## 4H-germanium, substitutional Li atom (Li_Ge) (site 2 of 2), with 3.12% lithium
HSE results
computed energy separation between the highest filled and lowest empty states: 0.000 eV

## AuLi7N2 (Cmmm), neutral Li vacancy (V_Li) (12-fold site), simulation box of 40 atoms
MGGAC results
computed energy separation between the highest filled and lowest empty states: 0.000 eV

## Hf2BiNaO6 (C2/m), N on the O site (N_O) (2-fold site), sublattice concentration 1/18
HSE results
computed energy separation between the highest filled and lowest empty states: 2.068 eV
total spin magnetic moment of the cell: 1 μ_B
maximum spin magnetic moment on a single atom: 0.709 μ_B

## SnMgRbCs (Amm2)
GGA-PBEsol results
computed energy separation between the highest filled and lowest empty states: 0.181 eV